Task: estimate the r²SCAN+rVV10 shifted to the HSE06 gap result for CrPSe4 (space group C2/m, no. 12).
Answer: nc(589 nm) 2.96, index of refraction along b at a wavelength of 589 nm 3.88 and refractive index at 589 nm for light polarized along a 4.00

Task: estimate the r²SCAN+U+rVV10 shifted to the HSE06 gap result for Cr(NH3)4(OH)Cl2·2H2O (space group P-1).
Answer: refractive index nearly perpendicular to (100) at a wavelength of 589 nm 1.61, n (λ = 589 nm, E at 24° to c) 1.63 and real part of the refractive index at 589 nm with the electric field 27° off the b axis 1.63